Simulation summary

Within vdW-DF3-opt2, rhombohedral Cs3I2 in R-3m is found to have a total magnetic moment of 0.00 μB/formula unit. cubic BaSrNiWO6 in F-43m was studied in mBJ (remark: other calculations of this phase find no net moment), where its total magnetic moment equals 2.0 μB per formula unit. rhombohedral HfTiMoS6 in R3 was studied in r2SCAN+rVV10 (remark: another spin order may be lower), where its total magnetic moment per formula unit equals 2.00 μB. hexagonal Cr2As in P-62m was studied in r2SCAN, where its total magnetic moment per formula unit equals 0.8 Bohr magnetons. ScCoGe in Pnma was studied in HSE06 (remark: the magnetic order is undecided), where its total magnetic moment per formula unit equals 0.00 Bohr magnetons. orthorhombic Mn2Fe2Pd3Ni in F222 was studied in BEEF-vdW (remark: another spin order may be lower), where its total magnetic moment per formula unit equals 14.93 μB. monoclinic La3FeZn in C2/m was studied in r2SCAN, where its magnetic moment per formula unit equals 0.00 μB. rhombohedral La3TbO6 in R-3 was studied in r2SCAN (remark: 4f moments left out), where its total spin moment equals 0.00 μB per formula unit.